Calculated properties

Crystal, Space group, Functional, Result
cubic double perovskite Ba2BiSbO6, -, r²SCAN shifted to the HSE06 gap, refractive index at long wavelengths 2.15; electronic permittivity 4.61; refractive index at 589 nm 2.23; Abbe number 19; onset of direct absorption at 1 per μm 4.02 eV; calculated onset above band gap 1.30 eV
NiTcI6, "P-31m, No. 162", r²SCAN+U+rVV10 shifted to the HSE06 gap, refractive index at long wavelengths 2.68; electronic permittivity 7.20; refractive index at 589 nm 3.92; birefringence at long wavelengths 0.229; birefringence at 589 nm 1.094; onset of direct absorption at 1 per μm 1.85 eV